Computed values

- orthorhombic TiCoSi (Pnma, #62): DFT-PBEsol cell volume V (12 atoms) 152.3 Å³, volume per atom 12.69 Å³
- Ca6Al2O (Fm-3m): DFT-PBEsol cell volume V 931.5 Å³, number of formula units Z 4
- tetragonal Mg<sub>2</sub>CdZnS<sub>4</sub> (P4mm, #99): PBE+D2 cell volume V 142.0 Å³, number of formula units Z 1
- monoclinic Ta<sub>2</sub>PtGe<sub>2</sub> (C2/m, #12): DFT-PBEsol cell volume V 326.2 Å³, number of formula units Z 4
- orthorhombic Hf<sub>3</sub>Ta (Pmm2, #25): DFT-PBEsol cell volume V 81.98 Å³, number of formula units Z 1
- tetragonal ZrNiCuSi<sub>2</sub> (I-4m2, #119): DFT-PBEsol cell volume V (10 atoms) 136.8 Å³
- monoclinic SnSiSSe<sub>3</sub> (P2<sub>1</sub>/m, #11): r2SCAN+D3(BJ) cell volume V 278.8 Å³, number of formula units Z 2
- hexagonal SnZnSe<sub>2</sub> (P6<sub>3</sub>mc, #186): rVV10 cell volume V 230.2 Å³, number of formula units Z 2
- hexagonal K<sub>3</sub>DyMgHfO<sub>6</sub> (P6<sub>3</sub>22, #182): hybrid DFT (HSE06) cell volume V (24 atoms) 346.6 Å³
- Hf2Co3Si (P63/mmc): DFT-PBEsol cell volume V (Z = 2) 158.3 Å³, volume per atom 13.19 Å³
- monoclinic Li<sub>5</sub>SbO<sub>5</sub> (C2/m, #12): N12 cell volume V (Z = 2) 209.9 Å³
- monoclinic CsRbAuSb (P2<sub>1</sub>/m, #11): DFT-PBEsol cell volume V 306.2 Å³, number of atoms in the cell 8, volume per atom 38.28 Å³
- tetragonal Rb<sub>2</sub>TlNi<sub>2</sub>F<sub>7</sub> (I4/mmm, #139): r2SCAN+U cell volume V 366.7 Å³, number of formula units Z 2, volume per atom 15.28 Å³
- tetragonal Ba<sub>4</sub>AgSc<sub>2</sub>O<sub>7</sub>Br<sub>2</sub> (I4mm, #107): r2SCAN+rVV10 cell volume V 588.5 Å³, number of formula units Z 2
- rhombohedral InAlN<sub>2</sub> (R-3m, #166): DFT-PBEsol cell volume V (hexagonal axes) 125.2 Å³, number of formula units Z 3
- cubic La<sub>3</sub>Mg (Pm-3m, #221): MACE-MPA-0 (machine-learned potential) cell volume V (4 atoms) 136.0 Å³, volume per atom 34.01 Å³
- orthorhombic AgAu<sub>4</sub>I<sub>3</sub>Br<sub>2</sub> (C222<sub>1</sub>, #20): HSEsol cell volume V 1281 Å³, number of formula units Z 4
- alpha-Sn2P2O7 (P21/c): DFT (r2SCAN) cell volume V 340.1 Å³, number of formula units Z 2
- rutile PtO2 (P42/mnm): MACE-MPA-0 (machine-learned potential) cell volume V (6 atoms) 67.73 Å³, volume per atom 11.29 Å³
- Zr2GeC (R3m): DFT (LDA) cell volume V (hexagonal axes, 12 atoms) 190.5 Å³
- MgZnSiO4 (Imma): DFT-PBEsol cell volume V 267.4 Å³, number of atoms in the cell 28
- hexagonal Y<sub>3</sub>Pt<sub>2</sub>CuAl<sub>3</sub> (P-62m, #189): r2SCAN+rVV10 cell volume V 173.2 Å³, number of formula units Z 1
- UMoB4 (P6/mmm): DFT-PBE cell volume V (6 atoms) 59.16 Å³
- tetragonal ordered InSb<sub>0.5</sub>As<sub>0.5</sub> (P-4m2, #115): r2SCAN+rVV10 cell volume V 125.3 Å³, number of atoms in the cell 4, volume per atom 31.32 Å³
- tetragonal Ca<sub>2</sub>ScAlO (P4/mmm, #123): DFT (r2SCAN) cell volume V 101.1 Å³, number of formula units Z 1
- B2 FeCo (Pm-3m): DFT-PBEsol cell volume V (2 atoms) 22.03 Å³, volume per atom 11.01 Å³
- cubic trivanadium silicide: RPBE cell volume V (8 atoms) 106.1 Å³, volume per atom 13.26 Å³
- hexagonal B<sub>3</sub>N<sub>2</sub>Sb (P-6m2, #187): r2SCAN+rVV10 cell volume V (Z = 2) 172.2 Å³
- tetragonal Mg<sub>2</sub>Zr<sub>2</sub>NiPtZn<sub>2</sub> (P-4m2, #115): DFT (r2SCAN) cell volume V 133.0 Å³, number of atoms in the cell 8
- Sc2Mg2Ag (I4/mmm): DFT (r2SCAN) cell volume V 219.6 Å³, number of atoms in the cell 10
- RbAgO2 (Pmmm): DFT-PBEsol cell volume V 68.27 Å³, number of formula units Z 1
- MoPt (Pmma): PET-MAD (a learned potential that was trained on r2SCAN), at its own relaxed structure and not DFT's cell volume V 60.44 Å³, number of formula units Z 2